Computed values

Pa2I8Cl (space group C2/m) was studied in r2SCAN+rVV10, where its number of 6d electrons per protactinium atom in filled states equals 2.6, its number of 5f electrons per protactinium atom in filled states equals 1.7, its barycentre of the filled part of the Pa 5f band referenced to the valence band edge E_v equals -1.50 eV, its number of 5p electrons per iodine atom in filled states equals 5.1, its barycentre of the filled part of the I 5p band referenced to the valence band edge E_v equals -2.31 eV and its number of 3p electrons per chlorine atom in filled states equals 5.2.
Within r2SCAN+rVV10, NaZn2(SO3)2(OH)·H2O (space group P-1) is found to have a number of 2p electrons per oxygen atom in filled states of 5.0 and a barycentre of the filled part of the O 2p band referenced to the valence band edge E_v of -3.88 eV.